Calculated properties

Sc₇NiBr₁₂ (#148) by r2SCAN+rVV10 → hole effective mass in the ab plane 5.7 mₑ, mh* (∥ c) 7.5 mₑ
AgSn2TeS3 (R-3m) by r2SCAN+rVV10 → hole effective mass in the ab plane 4.3 mₑ, mh* (∥ c) 0.34 mₑ
Ba4BiAsBr2 (P2/m) by r2SCAN+rVV10 → hole effective mass along b 0.40 mₑ, effective hole mass mh parallel to [101] 2.4 mₑ
PuLa₂Ca₃N₆ (#12) by DFT-r2SCAN → hole effective mass along b 2.4 mₑ, hole effective mass at 2° from the a axis 3.0 mₑ, hole effective mass at 2 degrees from the direction perpendicular to the ab plane 22 mₑ
In₂TlKCl₈ (#82) by r2SCAN+rVV10 → hole effective mass in the ab plane 3.5 mₑ, mh* (∥ c) 12 mₑ
NaCoC₂O₆ (#148) by r2SCAN+U → hole effective mass in the ab plane 4.0 mₑ, mh* (∥ c) 25 mₑ
NbAg₃O₄ (#15) by DFT-r2SCAN → hole effective mass at 13 degrees from the direction perpendicular to the ab plane 1.0 mₑ, hole effective mass at 13° from the a axis 2.0 mₑ, hole effective mass along b 8.9 mₑ
K2CuMnBr6 (I4/m) by r2SCAN+U+rVV10 → hole effective mass in the ab plane 1.9 mₑ, mh* (∥ c) 0.34 mₑ